When LaEuPd2As2 [P-3m1] is calculated with DFT-r2SCAN, the principal EFG component Vzz at the La site is -0.88 ×10²¹ V/m², the lanthanum electric field gradient (EFG) asymmetry parameter is 0.05, the La quadrupolar coupling constant CQ (absolute value) is 4.40 MHz, the frequency of the uppermost La NQR line is 0.944 MHz, the principal EFG component Vzz at the Eu site is -2.36 ×10²¹ V/m² and the europium electric field gradient (EFG) asymmetry parameter is 0.12.
We ran DFT-r2SCAN on urusovite (CuAlO(AsO4)) and found that its principal EFG component Vzz at the Cu site is -13.5 ×10²¹ V/m², its copper electric field gradient (EFG) asymmetry parameter is 0.25, its Cu quadrupolar coupling constant CQ (absolute value) is 71.8 MHz, its frequency of the uppermost Cu NQR line is 36.3 MHz, its principal EFG component Vzz at the Al site is -1.09 ×10²¹ V/m² and its aluminum electric field gradient (EFG) asymmetry parameter is 0.78.
When Mg3In2Sn6 [P-1] is calculated with DFT-r2SCAN, the principal EFG component Vzz at the In site is -4.19 ×10²¹ V/m², the indium electric field gradient (EFG) asymmetry parameter is 0.79, the In quadrupolar coupling constant CQ (absolute value) is 78.2 MHz and the frequency of the uppermost In NQR line is 12.3 MHz.
We ran DFT-r2SCAN on Mn6Co5Ni [Immm] and found that its principal EFG component Vzz at the Ni site is 0.45 ×10²¹ V/m², its nickel electric field gradient (EFG) asymmetry parameter is 0.47, its Ni quadrupolar coupling constant CQ (absolute value) is 1.76 MHz and its frequency of the uppermost Ni NQR line is 0.912 MHz.